Calculated properties

Q: What does r2SCAN, harmonic, at constant volume give for In6WO12 (space group R-3)?
A: The r²SCAN-calculated harmonic lattice heat capacity Cv at 298 K is 372 J/(mol K).

Task: estimate the r2SCAN, harmonic, at constant volume result for TiVB₄ (space group P6/mmm).
Answer: r²SCAN-calculated harmonic lattice heat capacity Cv at 298 K 87.6 J/(mol K)

Task: estimate the r2SCAN, harmonic, at constant volume result for NiIr3 (space group Pm-3m) (element: Ni).
Answer: r²SCAN-calculated harmonic lattice heat capacity Cv at 298 K 95.2 J/(mol K)

Q: What does r2SCAN, harmonic, at constant volume give for Li2MgNiO4 (space group P2/c)?
A: The r²SCAN-calculated harmonic lattice heat capacity Cv at 298 K is 142.4 J/(mol K).

Task: estimate the r2SCAN+rVV10, harmonic, at constant volume result for InGaTe (space group P3m1).
Answer: r²SCAN-calculated harmonic lattice heat capacity Cv at 298 K 73.8 J/(mol K)

Task: estimate the r2SCAN, harmonic, at constant volume result for SrMg₄Ge₂ (space group P4₂/mnm).
Answer: r²SCAN-calculated harmonic lattice heat capacity Cv at 298 K 164.5 J/(mol K)

Q: What does r2SCAN+rVV10, harmonic, at constant volume give for TiVP (space group Pnma)?
A: The r²SCAN-calculated harmonic lattice heat capacity Cv at 298 K is 62.7 J/(mol K).

Q: What does r2SCAN, harmonic, at constant volume give for MgZn₂N₂ (space group P-3m1)?
A: The r²SCAN-calculated harmonic lattice heat capacity Cv at 298 K is 102.0 J/(mol K).

Task: estimate the r2SCAN+rVV10, harmonic, at constant volume result for BaY2Se4 (space group Pnma).
Answer: r²SCAN-calculated harmonic lattice heat capacity Cv at 298 K 168.7 J/(mol K)

Task: estimate the r2SCAN, harmonic, at constant volume result for Sc₃AlN₂ (space group P6₃/mmc) (element: Al).
Answer: r²SCAN-calculated harmonic lattice heat capacity Cv at 298 K 120.6 J/(mol K)

Q: What does r2SCAN, harmonic, at constant volume give for yttrium oxyfluoride (YOF) (space group C2/c)?
A: The r²SCAN-calculated harmonic lattice heat capacity Cv at 298 K is 61.8 J/(mol K).

Task: estimate the r2SCAN+rVV10, harmonic, at constant volume result for ScTe₂ (space group P-3m1).
Answer: r²SCAN-calculated harmonic lattice heat capacity Cv at 298 K 72.0 J/(mol K)

Q: What does r2SCAN, harmonic, at constant volume give for Zr₂InN MAX phase (element: In)?
A: The r²SCAN-calculated harmonic lattice heat capacity Cv at 298 K is 87.2 J/(mol K).

Q: What does r2SCAN, harmonic, at constant volume give for MgIr3 (space group Imm2)?
A: The r²SCAN-calculated harmonic lattice heat capacity Cv at 298 K is 92.4 J/(mol K).

Task: estimate the r2SCAN, harmonic, at constant volume result for Li₂ScHO₂ (space group P-3m1) (element: H).
Answer: r²SCAN-calculated harmonic lattice heat capacity Cv at 298 K 106.8 J/(mol K)

Q: What does r2SCAN, harmonic, at constant volume give for La₂SnSb (space group R-3m)?
A: The r²SCAN-calculated harmonic lattice heat capacity Cv at 298 K is 98.0 J/(mol K).

Q: What does r2SCAN+rVV10, harmonic, at constant volume give for Tl2MnSnTe4 (space group I-42m)?
A: The r²SCAN-calculated harmonic lattice heat capacity Cv at 298 K is 195.2 J/(mol K).

Task: estimate the r2SCAN, harmonic, at constant volume result for BaNi3P7 (space group Imm2) (element: Ba).
Answer: r²SCAN-calculated harmonic lattice heat capacity Cv at 298 K 243 J/(mol K)

Q: What does r2SCAN+rVV10, harmonic, at constant volume give for La2TeI2 (space group R-3m)?
A: The r²SCAN-calculated harmonic lattice heat capacity Cv at 298 K is 122.0 J/(mol K).

Task: estimate the r2SCAN+rVV10, harmonic, at constant volume result for ScH₂Br (space group P2₁/c).
Answer: r²SCAN-calculated harmonic lattice heat capacity Cv at 298 K 54.4 J/(mol K)

Task: estimate the r2SCAN+rVV10, harmonic, at constant volume result for PdSbAs (space group P2₁3).
Answer: r²SCAN-calculated harmonic lattice heat capacity Cv at 298 K 70.8 J/(mol K)

Q: What does r2SCAN, harmonic, at constant volume give for B2 PdBe?
A: The r²SCAN-calculated harmonic lattice heat capacity Cv at 298 K is 42.6 J/(mol K).

Q: What does r2SCAN, harmonic, at constant volume give for YScO3 (space group Pnma)?
A: The r²SCAN-calculated harmonic lattice heat capacity Cv at 298 K is 98.0 J/(mol K).

Q: What does r2SCAN, harmonic, at constant volume give for Mg₂Pt (space group I4/mcm)?
A: The r²SCAN-calculated harmonic lattice heat capacity Cv at 298 K is 69.3 J/(mol K).

Q: What does r2SCAN, harmonic, at constant volume give for V₂SiC (space group P6₃/mmc)?
A: The r²SCAN-calculated harmonic lattice heat capacity Cv at 298 K is 75.2 J/(mol K).

Q: What does r2SCAN, harmonic, at constant volume give for ZnHf₂Zr₃Ta₂O₁₆ (space group P1) (element: Zn)?
A: The r²SCAN-calculated harmonic lattice heat capacity Cv at 298 K is 451 J/(mol K).

Q: What does r2SCAN, harmonic, at constant volume give for Li₂Mg₂Hf₃N₆ (space group R-3m)?
A: The r²SCAN-calculated harmonic lattice heat capacity Cv at 298 K is 239 J/(mol K).

Task: estimate the r2SCAN, harmonic, at constant volume result for ZrNb2N (space group P4/nmm).
Answer: r²SCAN-calculated harmonic lattice heat capacity Cv at 298 K 86.8 J/(mol K)

Task: estimate the r2SCAN, harmonic, at constant volume result for Y₄HfN₅ (space group C2/m).
Answer: r²SCAN-calculated harmonic lattice heat capacity Cv at 298 K 203 J/(mol K)

Task: estimate the r2SCAN+rVV10, harmonic, at constant volume result for NaIn7Sb7 (space group P-3m1).
Answer: r²SCAN-calculated harmonic lattice heat capacity Cv at 298 K 363 J/(mol K)

Task: estimate the r2SCAN, harmonic, at constant volume result for Tb₂FeGa₆ (space group Fm-3m).
Answer: r²SCAN-calculated harmonic lattice heat capacity Cv at 298 K 214.2 J/(mol K)

Q: What does r2SCAN+rVV10, harmonic, at constant volume give for Hf₂BeGeTe (space group P-6m2) (element: Ge)?
A: The r²SCAN-calculated harmonic lattice heat capacity Cv at 298 K is 109.5 J/(mol K).